Calculated properties

1. zinc-blende ScN [F$\bar{4}$3m]: PET-MAD-S 1.6 (machine-learned potential) cell volume V (Z = 4) 115.4 Å³
2. ThCuNTe [P4/nmm]: r2SCAN+rVV10 unit cell volume (Z = 2) 159.8 Å³